DFT results

r2SCAN meta-GGA gives NaCuSnS3 (sodium copper tin sulfide) in P21/m, no. 11 an EFG tensor eigenvalue Vzz for Na of 0.63 ×10²¹ V/m², an electric field gradient asymmetry η at the sodium nucleus of 0.70, an absolute value of eQV_zz/h at the sodium nucleus of 1.58 MHz, a highest ν_NQR(Na) of 0.850 MHz, an EFG tensor eigenvalue Vzz for Cu of 2.17 ×10²¹ V/m² and an electric field gradient asymmetry η at the copper nucleus of 0.11. r2SCAN meta-GGA predicts that Y3Rh9Sn3B2 in P-62m has an EFG tensor eigenvalue Vzz for Y of 5.28 ×10²¹ V/m², an electric field gradient asymmetry η at the yttrium nucleus of 0.37, an EFG tensor eigenvalue Vzz for Sn of 8.43 ×10²¹ V/m², an electric field gradient asymmetry η at the tin nucleus of 0.49, an EFG tensor eigenvalue Vzz for B of -0.54 ×10²¹ V/m² and an electric field gradient asymmetry η at the boron nucleus of 0.00. r2SCAN meta-GGA gives PdCu3Al2 intermetallic in C2/m, no. 12 an EFG tensor eigenvalue Vzz for Pd of -3.65 ×10²¹ V/m², an electric field gradient asymmetry η at the palladium nucleus of 0.89, an absolute value of eQV_zz/h at the palladium nucleus of 58.2 MHz and a highest ν_NQR(Pd) of 15.7 MHz. r2SCAN meta-GGA predicts that CrFe4Al3 intermetallic in P4/mmm, no. 123 has an EFG tensor eigenvalue Vzz for Cr of 0.76 ×10²¹ V/m², an electric field gradient asymmetry η at the chromium nucleus of 0.00, an absolute value of eQV_zz/h at the chromium nucleus of 2.75 MHz and a highest ν_NQR(Cr) of 1.37 MHz. r2SCAN meta-GGA predicts that SnAl2Pt2RhY3 in Amm2, no. 38 has an EFG tensor eigenvalue Vzz for Sn of -5.47 ×10²¹ V/m² and an electric field gradient asymmetry η at the tin nucleus of 0.49. r2SCAN meta-GGA gives ThPaN3 (thorium protactinium nitride) in Pnma, no. 62 an EFG tensor eigenvalue Vzz for Th of -40.5 ×10²¹ V/m², an electric field gradient asymmetry η at the thorium nucleus of 0.64, an absolute value of eQV_zz/h at the thorium nucleus of 3047 MHz, a highest ν_NQR(Th) of 855 MHz, an EFG tensor eigenvalue Vzz for Pa of 21.2 ×10²¹ V/m² and an electric field gradient asymmetry η at the protactinium nucleus of 0.73. r²SCAN+U gives BiMg2MnO6 (bismuth magnesium manganese oxide) in R3, no. 146 an EFG tensor eigenvalue Vzz for Bi of 11.9 ×10²¹ V/m², an electric field gradient asymmetry η at the bismuth nucleus of 0.00, an absolute value of eQV_zz/h at the bismuth nucleus of 121 MHz, a highest ν_NQR(Bi) of 20.2 MHz, an EFG tensor eigenvalue Vzz for Mn of 0.31 ×10²¹ V/m² and an electric field gradient asymmetry η at the manganese nucleus of 0.00. r2SCAN meta-GGA predicts that BaSrLa4O8 in Pmc21 has an EFG tensor eigenvalue Vzz for Ba of 4.23 ×10²¹ V/m², an electric field gradient asymmetry η at the barium nucleus of 0.60, an absolute value of eQV_zz/h at the barium nucleus of 24.2 MHz, a highest ν_NQR(Ba) of 12.8 MHz, an EFG tensor eigenvalue Vzz for Sr of 5.36 ×10²¹ V/m² and an electric field gradient asymmetry η at the strontium nucleus of 0.02. r2SCAN meta-GGA gives Ba5RhAu2O (barium rhodium gold oxide) in Cmc21, no. 36 an EFG tensor eigenvalue Vzz for Rh of -3.21 ×10²¹ V/m², an electric field gradient asymmetry η at the rhodium nucleus of 0.81, an EFG tensor eigenvalue Vzz for O of -1.11 ×10²¹ V/m², an electric field gradient asymmetry η at the oxygen nucleus of 0.49, an absolute value of eQV_zz/h at the oxygen nucleus of 0.690 MHz and a highest ν_NQR(O) of 0.198 MHz. r2SCAN meta-GGA gives Ag3Ga intermetallic in P-6m2, no. 187 an EFG tensor eigenvalue Vzz for Ga of -4.56 ×10²¹ V/m², an electric field gradient asymmetry η at the gallium nucleus of 0.00, an absolute value of eQV_zz/h at the gallium nucleus of 18.8 MHz and a highest ν_NQR(Ga) of 9.42 MHz. r2SCAN meta-GGA predicts that Ti2NbZnN (titanium niobium zinc nitride) in P4/mmm, no. 123 has an EFG tensor eigenvalue Vzz for N of 1.37 ×10²¹ V/m², an electric field gradient asymmetry η at the nitrogen nucleus of 0.00, an absolute value of eQV_zz/h at the nitrogen nucleus of 0.678 MHz and a highest ν_NQR(N) of 0.509 MHz. r²SCAN+rVV10 gives C13H14Co in Pc, no. 7 an EFG tensor eigenvalue Vzz for Co of -12.9 ×10²¹ V/m², an electric field gradient asymmetry η at the cobalt nucleus of 0.71, an absolute value of eQV_zz/h at the cobalt nucleus of 131 MHz and a highest ν_NQR(Co) of 26.6 MHz.